{"formula": "Be1 Cd1 Te2", "sg": "Pna21", "xc": "r²SCAN", "total spin moment [μB per formula unit]": 0.00}
{"formula": "Mo1 N3 Nd1", "sg": "R-3c", "xc": "r²SCAN", "remark": "4f moments left out", "total spin moment [μB per formula unit]": 0.00}
{"formula": "Li5 Nb8 O16", "sg": "P-3m1", "xc": "r²SCAN", "remark": "the magnetic order is undecided", "total spin moment [μB per formula unit]": 1.07}
{"formula": "As1 O1 Pa1", "sg": "P4/nmm", "xc": "r²SCAN", "total spin moment [μB per formula unit]": 0.00}
{"formula": "Cl6 Pu1 Ti1", "sg": "C2/m", "xc": "r²SCAN+U+rVV10", "total spin moment [μB per formula unit]": 6.0}
{"formula": "Ca4 Pu1 S5", "sg": "I4/mmm", "xc": "r²SCAN", "total spin moment [μB per formula unit]": 0.00}
{"formula": "B4 Ni1 Y1", "sg": "Cmmm", "xc": "LDA", "total spin moment [μB per formula unit]": 0.00}
{"formula": "EuSnI4", "sg": "P21", "xc": "r²SCAN", "remark": "the magnetic order is undecided", "total spin moment [μB per formula unit]": 7.00}
{"formula": "Cl6 Cs1 W1", "sg": "C2/c", "xc": "r²SCAN+U+rVV10", "total spin moment [μB per formula unit]": 0.00}
{"formula": "Er1 Fe1 Ni1 Si2", "sg": "I-4m2", "xc": "GGA-PBE", "remark": "another spin order may be lower", "total spin moment [μB per formula unit]": 2.63}
{"formula": "KLi2SiF8", "sg": "P-1", "xc": "r²SCAN", "total spin moment [μB per formula unit]": 1.00}
{"formula": "Al1 Co6 Fe4 Ga1", "sg": "I4/mmm", "xc": "r²SCAN", "remark": "another spin order may be lower", "total spin moment [μB per formula unit]": 20.37}
{"formula": "Re1 Ta1", "sg": "Pm-3m", "xc": "r²SCAN+rVV10", "total spin moment [μB per formula unit]": 0.00}
{"formula": "B1 Re2 V1", "sg": "Cmcm", "xc": "r²SCAN", "total spin moment [μB per formula unit]": 0.00}
{"formula": "UOF4", "sg": "Cmc21", "xc": "HSE06+D3", "total spin moment [μB per formula unit]": 0.00}
{"formula": "As1 Ge1 K1", "sg": "P3m1", "xc": "r²SCAN+rVV10", "total spin moment [μB per formula unit]": 0.00}
{"formula": "Ga1 Se4 Th5", "sg": "I4/m", "xc": "r²SCAN", "total spin moment [μB per formula unit]": 0.00}
{"formula": "Pd1 Te2", "sg": "P-3m1", "xc": "r²SCAN", "total spin moment [μB per formula unit]": 0.00}
{"formula": "Ca1 Cr2 O6 Y1", "sg": "Pmn21", "xc": "r²SCAN", "remark": "another spin order may be lower", "total spin moment [μB per formula unit]": 5.0}
{"formula": "K3 Se1 Te2", "sg": "P-62m", "xc": "r²SCAN+rVV10", "total spin moment [μB per formula unit]": 0.00}
{"formula": "L12 Cu3Ag", "xc": "r²SCAN", "total spin moment [μB per formula unit]": 0.00}
{"formula": "Ge3 Mo1 O6", "sg": "P-1", "xc": "r²SCAN+U", "total spin moment [μB per formula unit]": 0.00}
{"formula": "SiO2", "sg": "I-42d", "xc": "r²SCAN0", "total spin moment [μB per formula unit]": 0.00}
{"formula": "Ba6 Ga2 O1", "sg": "P21/c", "xc": "r²SCAN", "total spin moment [μB per formula unit]": 1.09}